When tetragonal Ti2N(110) with a hexagonal V2AlC(0001) overlayer is calculated with r2SCAN+rVV10, the interfacial work of separation is 3.83 J m⁻², the minimum interfacial distance is 2.41 Å and the contact potential difference is 1.53 eV. When Na(110)/TiAl-terminated antiperovskite-structured Ti3AlC(001) is calculated with r2SCAN+rVV10, the interfacial work of separation is 1.06 J m⁻², the Wad (capped at 2γ_metal) is 0.53 J m⁻², the Young contact angle θY is 0 degrees and the vertical distance across the interface is 2.79 Å. When hexagonal WS2(0001) with an InSe(0001) [P63/mmc] overlayer is calculated with r2SCAN+rVV10, the interfacial work of separation is 0.24 J m⁻², the minimum interfacial distance is 3.45 Å and the interface dipole (ID) is 0.07 eV. When cubic HfO2(111) with a cubic SrF2(111) overlayer is calculated with r2SCAN+rVV10, the interfacial work of separation is 0.800 J m⁻², the minimum interfacial distance is 2.07 Å and the interface dipole (ID) is -1.03 eV. When tetragonal CuInS2(101) with a trigonal SrZn2As2(10-11) overlayer is calculated with r2SCAN+rVV10, the interfacial work of separation is 0.582 J m⁻², the minimum interfacial distance is 2.32 Å and the interface dipole (ID) is -1.08 eV. When K(110)/β-YF3-structured YF3(111) is calculated with r2SCAN+rVV10 (remark: this method failed its lab check), the interfacial work of separation is 0.42 J m⁻², the Wad (capped at 2γ_metal) is 0.26 J m⁻² and the Young contact angle θY is 0 degrees. When P63/mmc Co(10-11) on P42/mnm ZnF2(100) is calculated with r2SCAN+rVV10 (remark: this method failed a lab check: work of separation), the interfacial work of separation is 0.844 J m⁻². When orthorhombic Sr2PdO3(001) with a monoclinic Ni3Sn4(100) overlayer is calculated with r2SCAN+rVV10 (remark: this method failed a lab check: work of separation), the interfacial work of separation is 1.45 J m⁻². When rhombohedral NiBr2(0001) with a hexagonal Hf(0001) overlayer is calculated with r2SCAN+rVV10 (remark: this method failed a lab check: work of separation), the interfacial work of separation is 1.38 J m⁻². We ran r2SCAN+rVV10 on cubic HgF2(111) with a CaF2-type NiSi2(111) overlayer (remark: this method failed a lab check: work of separation) and found that its interfacial work of separation is 2.03 J m⁻². We ran r2SCAN+rVV10 on tetragonal SnO2(110) with a monoclinic K2PaF7(20-1) overlayer, lattice match 2 and found that its interfacial work of separation is 0.823 J m⁻², its minimum interfacial distance is 2.15 Å and its interface dipole (ID) is -3.40 eV. When P-421m BaSe3(100) on P63mc CuI(0001)A is calculated with r2SCAN+rVV10, the interfacial work of separation is 0.453 J m⁻², the minimum interfacial distance is 2.37 Å and the interface dipole (ID) is -0.460 eV. When tetragonal BaTe2(112) with a calcium ferrite-type SrIn2O4(001) overlayer is calculated with r2SCAN+rVV10, the interfacial work of separation is 0.85 J m⁻², the minimum interfacial distance is 2.57 Å and the interface dipole (ID) is -0.33 eV. We ran r2SCAN+rVV10 on monoclinic Ba2Bi2O5(100) with a loellingite FeAs2(001) overlayer and found that its interfacial work of separation is 1.07 J m⁻², its minimum interfacial distance is 1.78 Å and its interface dipole (ID) is 1.32 eV. When Rh(111)/Ta-terminated ε-Fe2N-structured Ta2N(0001) is calculated with r2SCAN+rVV10 (remark: this method failed its lab check), the interfacial work of separation is 6.41 J m⁻², the Wad (capped at 2γ_metal) is 5.34 J m⁻² and the Young contact angle θY is 0 degrees. When trigonal SrZn2P2(10-11) with a hexagonal AlN(10-10) overlayer is calculated with r2SCAN+rVV10, the interfacial work of separation is 1.05 J m⁻², the minimum interfacial distance is 2.02 Å and the interface dipole (ID) is 0.51 eV. We ran r2SCAN+rVV10 on rhombohedral InGaZnO4(11-20) with a tetragonal V3B2(100) overlayer (remark: this method failed a lab check: work of separation) and found that its interfacial work of separation is 3.41 J m⁻². We ran r2SCAN+rVV10 on Os(0001)/C-terminated tungsten carbide-structured WC(0001) and found that its interfacial work of separation is 6.42 J m⁻², its Wad (capped at 2γ_metal) is 6.42 J m⁻², its Young contact angle θY is 40.3 degrees and its vertical distance across the interface is 1.46 Å. When Fm-3m SrO(100) on F-43m InAs(110) is calculated with r2SCAN+rVV10, the interfacial work of separation is 0.499 J m⁻², the minimum interfacial distance is 2.22 Å and the interface dipole (ID) is -2.39 eV. We ran r2SCAN+rVV10 on anosovite-type Ta3N5(110) with a layered perovskite Ca3Ti2O7(110) overlayer and found that its interfacial work of separation is 1.67 J m⁻², its minimum interfacial distance is 1.93 Å and its interface dipole (ID) is -1.87 eV. When hexagonal Ru(0001) with a hexagonal Zr(0001) overlayer, lattice match 2 is calculated with r2SCAN+rVV10, the interfacial work of separation is 5.09 J m⁻², the minimum interfacial distance is 2.47 Å and the contact potential difference is -0.758 eV. When orthorhombic Ag3PSe4(110) with an orthorhombic InGaN2(110) [wurtzite (10-10)] overlayer is calculated with r2SCAN+rVV10, the interfacial work of separation is 0.93 J m⁻², the minimum interfacial distance is 2.15 Å and the interface dipole (ID) is -0.27 eV. We ran r2SCAN+rVV10 on cubic SrTiO3(100) with a tetragonal MoO2(100) overlayer (remark: this method failed a lab check: work of separation) and found that its interfacial work of separation is 1.07 J m⁻². When rhombohedral NaInS2(10-14) with a cubic C(100) overlayer is calculated with r2SCAN+rVV10, the interfacial work of separation is 1.01 J m⁻², the minimum interfacial distance is 1.83 Å and the interface dipole (ID) is 1.66 eV.